Computed values

At the r2SCAN+rVV10 level, non-crystalline Hf0.79Al0.13Zr0.08O1.2N0.49 (remark: a learned potential made the glass) shows a density of 8.901 g/cm³, a Young's modulus of 170.932 GPa, a mean coordination of the cations of 5.890, a mean bond length of 2.100 Å and a formation energy of -3.047 eV/atom.

According to r2SCAN+rVV10, amorphous Si49Al26B25 oxide (remark: a learned potential made the glass) has a harmonic heat capacity (500 K) of 1.03 J/(g K) and a harmonic heat capacity (600 K) of 1.10 J/(g K).

According to r2SCAN, Sr2Pt2O7 (Fd-3m, No. 227) has an absorption of a small sphere in water (400 to 700 nm) of 6.3 μm²/μm³ and an absorption of a small sphere in water (700 to 1350 nm) of 10 μm²/μm³.

At the r2SCAN level, Hf6FeTe2 (P-62m) shows a magnetic moment of 0.1 μB per atom.

According to r2SCAN+rVV10, TaV2Se2S4 (P3m1) has a nearest neighbours (V–S) of 2.39 Å and a nearest neighbours (Ta–Se) of 2.56 Å.

According to r2SCAN+rVV10, Na2LiFeN2 (Ibam, No. 72) has a states at the Fermi level of 0.31 per eV per atom.

According to r2SCAN+rVV10, CsCuPo (C2/m, No. 12) has an energy above hull of 77 meV/atom, a cohesive energy of 3.02 eV/atom, a density of 6.20 g/cm³ and a formation energy with spin-orbit coupling of -0.498 eV/atom.

According to r2SCAN+rVV10, Ir(111) on NaTaO3(001) (orthorhombic perovskite structure) (remark: this method failed a lab check: a work of adhesion's change between two substrates) has a work of separation of 1.02 J/m², a work of adhesion (at most twice the metal's surface energy) of 1.02 J/m² and a contact angle of 131 degrees.